Simulation summary

r2SCAN gives Li3MnAgAs2 (space group I212121) a unit cell volume (Z = 4) of 463.7 Å³ and a volume per atom of 16.56 Å³. PBEsol predicts that Zn2HfGeO6 (space group R3, rhombohedral) has a cell volume V (hexagonal axes) of 319.2 Å³, a number of atoms in the cell of 30 and a volume per atom of 10.64 Å³.